First-principles data

MgSe2 (#12) / DFT (PBEsol) / energy of formation: -0.73 eV/atom